Calculated properties

[r2SCAN] Ta8Nb2Pd (No. 12): N(E_F) with SOC = 0.86 per eV per atom
[r2SCAN+rVV10] Ba2InBi2 (P4/mbm): N(E_F) with SOC = 0.33 per eV per atom
[r2SCAN] YNiIr (No. 74): N(E_F) with SOC = 0.77 per eV per atom, atomization energy per atom with SOC = 5.69 eV per atom
[r2SCAN] HfTiNbAu (No. 99): N(E_F) with SOC = 0.97 per eV per atom
[r2SCAN] YIrPtGe2 (No. 129): N(E_F) with SOC = 0.36 per eV per atom
[r2SCAN] Hf4Bi2SbAs (No. 164): N(E_F) with SOC = 0.27 per eV per atom
[r2SCAN] MnPtSi (P-6m2): N(E_F) with SOC = 0.32 per eV per atom, atomization energy per atom with SOC = 4.92 eV per atom
[r2SCAN] Ir2ZnAl (No. 123): N(E_F) with SOC = 0.25 per eV per atom, atomization energy per atom with SOC = 5.09 eV per atom